DFT results

## Pb3Y (space group I4/mmm)
r2SCAN meta-GGA results
volume of the conventional unit cell: 231.9 Å³
number of atoms in the cell: 8

## Hg3Cd2ZnTe6 (space group P3m1)
DFT (PBEsol) results
volume of the conventional unit cell (Z = 1): 399.3 Å³
volume per atom: 33.27 Å³

## Mg3P2 (space group Pn-3m)
r2SCAN meta-GGA results
volume of the conventional unit cell: 214.1 Å³
number of atoms in the cell: 10

## monoclinic Nb6C5 (space group C2/m)
HISS+SOC results
volume of the conventional unit cell (Z = 2): 261.7 Å³

## SnCu4As10 (space group R3m)
MACE-MPA-0 (machine-learned potential) results
volume of the conventional unit cell (hexagonal axes, Z = 3): 1029 Å³

## CdI2-type ZrSe2
r²SCAN+D3 results
volume of the conventional unit cell: 76.56 Å³
number of atoms in the cell: 3

## GeSn4SeTe4 (space group I4mm)
r2SCAN meta-GGA results
volume of the conventional unit cell: 614.7 Å³
number of formula units Z: 2

## Na2KAs (space group Fm-3m)
HSE06 hybrid DFT results
volume of the conventional unit cell: 398.2 Å³
number of formula units Z: 4

## HfVO4 (space group C2/m)
PET-OMat-S (machine-learned potential) results
volume of the conventional unit cell (24 atoms): 321.5 Å³

## Th2Al8La5SrO24 (space group P-4m2)
r2SCAN meta-GGA results
volume of the conventional unit cell (40 atoms): 435.2 Å³
volume per atom: 10.88 Å³

## Al6ScY2 (space group P6/mmm)
PET-OMAD-S (machine-learned potential) results
volume of the conventional unit cell: 176.2 Å³
number of atoms in the cell: 9
volume per atom: 19.57 Å³

## scheelite-type CaSeO4
r2SCAN meta-GGA results
volume of the conventional unit cell (Z = 4): 297.1 Å³

## Cu2PdNi (space group P4/mmm)
DFT (PBEsol) results
volume of the conventional unit cell (4 atoms): 47.76 Å³

## AlCaLiSi2 (space group I-4m2)
r2SCAN meta-GGA results
volume of the conventional unit cell (10 atoms): 185.7 Å³
volume per atom: 18.57 Å³

## MoNb7 (space group I4/mmm)
MACE-MPA-0 (machine-learned potential) results
volume of the conventional unit cell (16 atoms): 285.4 Å³
volume per atom: 17.84 Å³

## ScSi3N5 (space group P63/mmc)
r2SCAN meta-GGA results
volume of the conventional unit cell (Z = 2): 178.4 Å³

## NiPtAl12 (space group P-1)
r2SCAN meta-GGA results
volume of the conventional unit cell: 211.5 Å³
number of atoms in the cell: 14

## PtLa (space group Cmcm)
optB88-vdW results
volume of the conventional unit cell: 203.6 Å³
number of formula units Z: 4

## In2CaO4 (space group Pnma)
r2SCAN meta-GGA results
volume of the conventional unit cell: 352.0 Å³
number of atoms in the cell: 28
volume per atom: 12.57 Å³

## Hg4PbSe2Te3 (space group I-4m2)
PET-OMat-S (machine-learned potential) results
volume of the conventional unit cell: 729.3 Å³
number of atoms in the cell: 20

## Ag2Pt3 (space group I4/mmm)
EAM (force field) results
volume of the conventional unit cell (10 atoms): 156.4 Å³

## BaLaCuS2Se (space group Cmcm)
HSE06 hybrid DFT results
volume of the conventional unit cell (Z = 4): 643.5 Å³
volume per atom: 26.81 Å³

## PtZrS2Te2 (space group P3m1)
rVV10 results
volume of the conventional unit cell (Z = 1): 156.2 Å³
volume per atom: 26.03 Å³

## AlAgSSe (space group Cc)
DFT (PBEsol) results
volume of the conventional unit cell: 356.3 Å³
number of atoms in the cell: 16
volume per atom: 22.27 Å³

## LiBiTe2 (space group R-3m)
DFT-LDA results
volume of the conventional unit cell (hexagonal axes): 331.0 Å³
number of atoms in the cell: 12

## TaLuO4 (space group P-4m2)
SevenNet-0 (machine-learned potential) results
volume of the conventional unit cell (Z = 1): 66.95 Å³
volume per atom: 11.16 Å³

## tetradymite-type Sb2Te2Se
rVV10 results
volume of the conventional unit cell (hexagonal axes, Z = 3): 488.4 Å³
volume per atom: 32.56 Å³

## ZnSn7O8 (space group Cm)
rev-vdW-DF2 results
volume of the conventional unit cell (Z = 2): 546.6 Å³
volume per atom: 17.08 Å³

## Pd4Mo4VTi3 (space group Pmm2)
r2SCAN meta-GGA results
volume of the conventional unit cell (12 atoms): 183.0 Å³

## BiHgBaRb (space group F-43m)
HSE06 hybrid DFT results
volume of the conventional unit cell (16 atoms): 633.9 Å³

## Cr3O13P3 (space group P2_1/m)
r²SCAN+U results
volume of the conventional unit cell: 462.5 Å³
number of atoms in the cell: 38
volume per atom: 12.17 Å³

## Al2RhTi (space group R-3m)
PET-OMat-S (machine-learned potential) results
volume of the conventional unit cell (hexagonal axes): 185.8 Å³
number of atoms in the cell: 12